formula & space group & case & method & remark & result & observed \\
\hline
KPO3 & P21/c & oxygen-site fluorine, Wyckoff position 4e (0.27, 0.55, 0.03), at the chemical potential limit most favorable to the defect & r2SCAN with HSE06 band edges & - & E_form (E_F at midgap) 0.95 eV & - \\
Mg2BrCl3 & R-3m & interstitial Br & HSE06 & - & (0/1+) thermodynamic transition level above the valence band edge 2.51 eV; donor ionization energy (0/1+) 4.01 eV; acceptor ionization energy (1-/0) 2.90 eV; (1-/0) thermodynamic transition level below the conduction band edge 3.62 eV & - \\
antiperovskite PdCo3N & - & neutral missing nitrogen atom, 40 atoms/cell & PBEsol & - & average DOS within approximately ±0.4 eV of the Fermi level 1.095 states/eV per atom; electron spin polarization in an energy window around E_F -60.91 %; net spin magnetization integrated over the cell 40.8 Bohr magnetons; maximum atom-resolved spin moment 1.807 Bohr magnetons & - \\
Ca4CuIn12 & Im-3m & - & r2SCAN & - & real part of the dielectric constant at a wavelength of 633 nm -24; ε″(633 nm) 18 & - \\
MoY7Si8O28 & P1 & - & r2SCAN & the magnetic order is undecided & net magnetization 0.07 μB/atom & - \\
SnAuAgBaSe4 & C2 & - & r2SCAN+rVV10 & without LO-TO splitting & maximum zone-center phonon frequency (no LO-TO splitting) 238 cm⁻¹ & - \\
Ag6SrSi2 & P4/mmm & - & r2SCAN & metallic, and in good metals electrons carry most of the heat & B/G 2.62; longitudinal wave speed c_L 4.11 km s⁻¹; transverse sound velocity 2.07 km s⁻¹; mean sound velocity v_m 2.32 km s⁻¹; θ_Debye 259 K; κ_min 0.64 W/m-K & - \\
CdMg4S5 & I-4m2 & magnesium-site aluminum, Wyckoff position 4e (0, 0, 0.4), at the chemical potential limit most favorable to the defect & r2SCAN with HSE06 band edges & - & E_form (E_F at midgap) -0.45 eV & - \\
SnRh2Mg & Fm-3m & - & r2SCAN & - & volume per atom 15.5 Å³ per atom & - \\
Ruddlesden-Popper ZrBa2O4 & I4/mmm & - & G0W0+BSE & - & E_B of the lowest-lying direct exciton 0.515 eV; refractive index n at 589 nm with electron-hole interaction 2.098 & - \\
α-MgH2 & P42/mnm & with r2SCAN cell and atomic positions & RPA & - & formation energy per atom -0.29 eV/atom & formation enthalpy -74 kJ/mol (from hydrogen-saturated metal and H2 gas, van't Hoff plot) \\
Nb2AuTe4 & P3m1 & - & r2SCAN+rVV10 & - & exfoliation energy (E_exf) 26.6 meV Å⁻²; E_exfoliation 47 meV/atom; exfoliation energy relative to a lower-energy bulk stacking 27.5 meV Å⁻²; Fermi-level DOS of the isolated layer 0.49 per eV per atom; vacuum level difference between the two sides of the monolayer 0.09 eV & - \\
NaRhO2(10-14) with a GdSb(100) overlayer & - & - & r2SCAN+rVV10 with HSE06 band edges & this method failed a lab check: a barrier's change between two metals on one substrate; 4f levels left out & Schottky barrier to the conduction band 1.85 eV; Schottky barrier to the valence band 1.39 eV & - \\
ScSbSe3 & P21/m & 2D sheet, 2-layer-thick film & r2SCAN+D3(BJ) & - & E_vac − E_VBM 5.45 eV & - \\
SrPd4O8 & R-3m & - & r2SCAN & may be too low, without LO-TO splitting & frequency of the highest phonon mode 594 cm⁻¹ & - \\
ZnCd2Hg2Te5(1110) surface & I-4m2 & top layer ZnCd2Hg2Te5, then ZnCd2Hg2Te5 & r2SCAN+rVV10 & - & specific surface energy 0.33 J/m^2 & - \\
Sn2Zn2AsP3(110) surface & C2 & top layer a half layer of Zn, then As, from the bulk band edges & r2SCAN & - & E_vac − E_VBM 4.84 eV & - \\
Mg2Y3Lu & P4/mmm & - & MACE-MPA-0 (machine-learned potential) & - & lowest ω_opt(Γ) (< 0 if imaginary) 57.44 cm⁻¹ & - \\
GaAcO3 & Pm-3m & - & HSE06 & - & formation energy per atom -2.78 eV/atom & - \\
BiTlNa2Br6 & R3 & - & r2SCAN+rVV10 shifted to the HSE06 gap & - & static refractive index n(0) 2.03; clamped-ion dielectric permittivity ε(∞) 4.13; index of refraction at 589 nm 2.13; static electronic birefringence 0.007; birefringence at a wavelength of 589 nm 0.007; Abbe no. 14 & - \\
TlRb2F3 & C2/m & - & r2SCAN shifted to the HSE06 gap & - & refractive index at 589 nm normal to the ab plane 1.66; index of refraction along a at a wavelength of 589 nm 1.67; refractive index n_b at 589 nm 1.67 & - \\
AgLa3GeTe7 & P63 & temperature: 300 K & r2SCAN+rVV10 & - & median free path of the heat carriers 38 nm; median v_g of heat-carrying phonons 1.7 km s⁻¹; median τ_ph (heat carriers) 22 ps & - \\
GaPt4V5 & P4/mmm & - & r2SCAN & - & shear modulus G 121 GPa; elastic modulus (E) 301 GPa; Poisson's ratio 0.24; crystallographic density D_x 12.9 g/cm³; bulk modulus B 197 GPa; elastic anisotropy index Aᵁ 1.1 & - \\
1T-ZrS2 & - & zirconium-site scandium, under the most favorable growth conditions for the defect & r2SCAN+rVV10 with HSE06 band edges & - & E_form (E_F at midgap) 0.50 eV & - \\
In2Cu2SiS6 & Cc & - & r2SCAN shifted to the HSE06 gap & - & static refractive index n(0) 2.56; clamped-ion dielectric permittivity ε(∞) 6.57; index of refraction at 589 nm 2.85; static electronic birefringence 0.026; birefringence at a wavelength of 589 nm 0.021; photon energy hν at the 1 per micron onset of direct absorption 1.86 eV & - \\
M-type LuTaO4 & C2/c & interstitial Lu & r2SCAN with HSE06 band edges & - & (2+/3+) thermodynamic transition level above the valence band edge 3.80 eV; (2+/3+) thermodynamic transition level below the conduction band edge 1.92 eV; (1+/2+) thermodynamic transition level above the valence band edge 4.14 eV; (1+/2+) thermodynamic transition level below the conduction band edge 1.58 eV; (0/1+) thermodynamic transition level above the valence band edge 4.72 eV; donor ionization energy (0/1+) 1.00 eV & - \\
Sn2Pb3Sr3O2 & R-3m & superlattice, 2/2 stacking & PBEsol & - & average DOS within approximately ±0.4 eV of the Fermi level 0.323 states/eV per atom & - \\
MnCa2NaBr8 & P2/m & - & HSE06 & - & largest sphere-integrated Mn moment magnitude 4.01 Bohr magnetons & - \\
In2Zn3N4 & P63/mmc & - & r2SCAN & - & crystallographic density D_x 6.59 g/cm³; energy relative to competing phases 63 meV/atom; cohesive energy (E_coh) 3.15 eV/atom; Fermi-level density of states 0.00 per eV per atom & - \\
Sn3GeO8 & Immm & (011) surface, ending in 2 O over SnGe, from the bulk band edges & r2SCAN & - & surface electron affinity (EA) 6.50 eV & - \\
CaMnSe2O8 & R-3 & - & r2SCAN+U & - & mean atomic spin moment of manganese including its induced spin density 5 Bohr magnetons & - \\
Co5Ag3 & Pmm2 & - & r2SCAN & - & net magnetization 1.17 μB/atom & - \\